First-principles data

## LaLuAl2O6 (Imm2)
PBEsol results
conventional cell volume (20 atoms): 208.2 Å³

## MgSnO3 (Cmcm)
PET-OMAD-S (machine-learned potential) results
volume of the conventional unit cell (20 atoms): 217.1 Å³

## ScN (P42/mnm)
r²SCAN results
unit cell volume (Z = 4): 119.4 Å³

## Hf2CuSi4 (Cmcm)
r²SCAN results
unit cell volume (28 atoms): 434.6 Å³
volume per atom: 15.52 Å³

## Sr3Cu2FeO9 (P-3m1)
r²SCAN results
unit cell volume: 168.9 Å³
number of atoms in the cell: 15

## In2GaBSb2P2 (Pmm2)
HISS results
unit cell volume (8 atoms): 190.8 Å³

## HfNbMn2 (P4/mmm)
rev-vdW-DF2 results
conventional cell volume: 59.04 Å³
number of formula units Z: 1

## Ca4Zr3O10 (I4/mmm)
PBEsol results
cell volume (34 atoms): 474.2 Å³